- SrAu2In (space group R-3m): LDA formation energy -0.57 eV/atom
- Ta-Fe-Ga compound Ta₃Fe₈Ga (space group P3m1): r2SCAN formation energy -0.07 eV/atom
- Sc-Ta-Rh compound ScTaRh₆ (space group Fm3̄m): r2SCAN formation energy -0.66 eV/atom
- Ta-Pt compound TaPt (space group Cmcm): PBEsol formation energy -0.57 eV/atom
- TiZr₂SSe₅ (space group P3m1): HSE06 (remark: doubtful: it includes the strain energy of another functional's geometry) formation energy -1.48 eV/atom
- Y-Ti-Zr compound YTiZr (space group P3m1): rev-vdW-DF2 formation energy 0.22 eV/atom
- cesium tin iodide CsSnI₃ (space group Pnma): vdW-DF2 (remark: it relaxed far from the starting structure) formation energy -1.03 eV/atom
- rubidium copper fluoride Rb₃Cu₂F₆ (space group I4/mmm): r2SCAN+U formation energy -2.36 eV/atom
- Hf-Be compound HfBe₅ (space group P6/mmm): r2SCAN formation energy -0.25 eV/atom
- B2 UAs: r2SCAN formation energy -0.95 eV/atom; vs measured: UAs (Fm-3m): formation enthalpy -234.3 kJ/mol, or -1.2142 eV/atom (298 K)
- Mg-Hf-Zr compound MgHfZr (space group P2/m), (1+1) SL: MS-B86bl (remark: doubtful: it includes the strain energy of another functional's geometry) formation energy 0.04 eV/atom
- Lu2AlSn3O6 (space group C2/m): MACE-MPA-0 (machine-learned potential) formation energy -2.48 eV/atom